Computed values

intermetallic TaNi2Sn (space group Fm-3m, #225); PET-OMat-S (machine-learned potential); frequency of the lowest Γ-point optical mode (negative values denote imaginary frequencies) 122.0 1/cm
SrGeF (space group R-3m, #166); PET-MAD-S 1.6 (machine-learned potential); frequency of the lowest Γ-point optical mode (negative values denote imaginary frequencies) 89.61 1/cm